Computed values

tetragonal perovskite potassium manganese fluoride (I4/mcm, no. 140)
functional: r²SCAN+U
hull distance: 0.0 meV per atom
theoretical density: 3.44 g/cm3
experiment: KMnF3 (perovskite, Pm-3m): density = 3.42 g/cm³

K2Pd(CN)4 (P21/c)
functional: r2SCAN
hull distance: 94 meV per atom
crystal binding energy relative to isolated atoms: 5.22 eV/atom
theoretical density: 2.15 g/cm3

36H-SiC (P3m1)
functional: r2SCAN
hull distance: 0.0 meV per atom
crystal binding energy relative to isolated atoms: 6.44 eV/atom
theoretical density: 3.22 g/cm3
experiment: SiC (phase not stated): cohesive energy = 295 kcal/mol, density = 3.18 g/cm³ (fibre)

Cs4 Ga2 S5 (P-1, no. 2)
functional: r²SCAN+rVV10
hull distance: 0.0 meV per atom
crystal binding energy relative to isolated atoms: 3.57 eV/atom
theoretical density: 3.91 g/cm3

Al1 Ba1 F7 Mn1 (C2/c, no. 15)
functional: r²SCAN+U
hull distance: 0.0 meV per atom
theoretical density: 4.53 g/cm3

SrThN2 (R-3m)
functional: r2SCAN
hull distance: 0.0 meV per atom
crystal binding energy relative to isolated atoms: 5.86 eV/atom
theoretical density: 7.89 g/cm3
E_form (SOC): -1.537 eV/atom

CaF2-type uranium dinitride
functional: r2SCAN
hull distance: 0.0 meV per atom
crystal binding energy relative to isolated atoms: 6.57 eV/atom
theoretical density: 12.12 g/cm3
E_form (SOC): -1.621 eV/atom
experiment: density = 11.73 g/cm³ (cubic, theoretical density)

ilmenite nickel titanate (R-3, no. 148)
functional: r²SCAN+U
hull distance: 0.0 meV per atom
theoretical density: 5.07 g/cm3
experiment: density = 5.08 g/cm³

C18H10Cl2O2S2 (P-1)
functional: r²SCAN+rVV10
hull distance: 218 meV per atom
crystal binding energy relative to isolated atoms: 5.30 eV/atom
theoretical density: 1.77 g/cm3

RbI3 (Pnma)
functional: r²SCAN+rVV10
hull distance: 0.0 meV per atom
crystal binding energy relative to isolated atoms: 2.20 eV/atom
theoretical density: 4.52 g/cm3
E_form (SOC): -0.895 eV/atom
experiment: formation enthalpy = -345 kJ/mol, or -0.894 eV/atom (orthorhombic)

γ-cesium tetrafluoroaluminate
functional: r2SCAN
hull distance: 6 meV per atom
crystal binding energy relative to isolated atoms: 4.95 eV/atom
theoretical density: 3.73 g/cm3

NaC2O3N2H3 (P21/m, no. 11)
functional: r2SCAN
hull distance: 579 meV per atom
crystal binding energy relative to isolated atoms: 4.16 eV/atom
theoretical density: 1.91 g/cm3

Mg1 Mn1 O12 V4 (C2, no. 5)
functional: r²SCAN+U
hull distance: 0.0 meV per atom
theoretical density: 3.18 g/cm3

Na1 O1 Zn1 (C2/m, no. 12)
functional: r2SCAN
hull distance: 100 meV per atom
crystal binding energy relative to isolated atoms: 2.99 eV/atom
theoretical density: 3.30 g/cm3

Br3 K1 Sr1 (R-3, no. 148)
functional: r²SCAN+rVV10
hull distance: 47 meV per atom
crystal binding energy relative to isolated atoms: 3.68 eV/atom
theoretical density: 3.19 g/cm3

NaLi2Np3Se6 (C2/m)
functional: r2SCAN
hull distance: 15 meV per atom
crystal binding energy relative to isolated atoms: 4.46 eV/atom
theoretical density: 6.61 g/cm3
E_form (SOC): -1.708 eV/atom

Rb3Br2Cl (Immm)
functional: r²SCAN+rVV10
hull distance: 8 meV per atom
crystal binding energy relative to isolated atoms: 3.20 eV/atom
theoretical density: 3.25 g/cm3

EuYbI4 (P2/m)
functional: r²SCAN+rVV10
hull distance: 8 meV per atom
crystal binding energy relative to isolated atoms: 3.53 eV/atom
theoretical density: 5.59 g/cm3
E_form (SOC): -1.752 eV/atom

I7 In4 Y1 (C2/m, no. 12)
functional: r²SCAN+rVV10
hull distance: 67 meV per atom
crystal binding energy relative to isolated atoms: 2.91 eV/atom
theoretical density: 4.93 g/cm3
E_form (SOC): -0.805 eV/atom

Ac1 Rb1 Se2 (R-3m, no. 166)
functional: r²SCAN+rVV10
hull distance: 0.0 meV per atom
crystal binding energy relative to isolated atoms: 4.61 eV/atom
theoretical density: 5.44 g/cm3
E_form (SOC): -2.090 eV/atom

SrCdTi2O6 (C2/c)
functional: r2SCAN
hull distance: 89 meV per atom
crystal binding energy relative to isolated atoms: 5.84 eV/atom
theoretical density: 4.27 g/cm3

Ge1 Pd1 S2 Te1 (C2/m, no. 12)
functional: r²SCAN+rVV10
hull distance: 79 meV per atom
crystal binding energy relative to isolated atoms: 3.76 eV/atom
theoretical density: 5.08 g/cm3
E_form (SOC): -0.325 eV/atom

Ag1 Cl6 K1 Y1 (C2, no. 5)
functional: r²SCAN+rVV10
hull distance: 51 meV per atom
crystal binding energy relative to isolated atoms: 3.70 eV/atom
theoretical density: 2.83 g/cm3

Lu5 O12 Y3 (I212121, no. 24)
functional: r2SCAN
hull distance: 2 meV per atom
crystal binding energy relative to isolated atoms: 7.27 eV/atom
theoretical density: 7.76 g/cm3

B1 Se6 Y3 (Cmc21, no. 36)
functional: r²SCAN+rVV10
hull distance: 71 meV per atom
crystal binding energy relative to isolated atoms: 5.19 eV/atom
theoretical density: 5.12 g/cm3

Pb1 Pu1 Rb2 Te4 (P2/m, no. 10)
functional: r²SCAN+rVV10
hull distance: 29 meV per atom
crystal binding energy relative to isolated atoms: 3.39 eV/atom
theoretical density: 6.07 g/cm3
E_form (SOC): -1.055 eV/atom

S8 Sc1 Tl4 Y3 (R-3m, no. 166)
functional: r²SCAN+rVV10
hull distance: 9 meV per atom
crystal binding energy relative to isolated atoms: 4.90 eV/atom
theoretical density: 5.74 g/cm3
E_form (SOC): -1.656 eV/atom

Cd1 Na2 S1 Te1 (P3m1, no. 156)
functional: r²SCAN+rVV10
hull distance: 1 meV per atom
crystal binding energy relative to isolated atoms: 2.83 eV/atom
theoretical density: 4.10 g/cm3
E_form (SOC): -0.995 eV/atom

Ca1 Po2 Sr1 (R-3m, no. 166)
functional: r²SCAN+rVV10
hull distance: 5 meV per atom
crystal binding energy relative to isolated atoms: 3.96 eV/atom
theoretical density: 6.15 g/cm3
E_form (SOC): -1.582 eV/atom

Cs (P63/mmc)
functional: r2SCAN
hull distance: 0.0 meV per atom
crystal binding energy relative to isolated atoms: 0.68 eV/atom
theoretical density: 1.77 g/cm3
experiment: Cs (Im-3m): cohesive energy = 77.6 kJ/mol (sublimation enthalpy); Cs (bcc, Im-3m): density = 1.87 g/cm³ (298 K)

Na3VO2S2 (Pbca)
functional: r2SCAN
hull distance: 0.0 meV per atom
crystal binding energy relative to isolated atoms: 4.28 eV/atom
theoretical density: 2.38 g/cm3

Fe1 O5 Sr2 Y1 (Cmc21, no. 36)
functional: r²SCAN+U
hull distance: 47 meV per atom
theoretical density: 5.13 g/cm3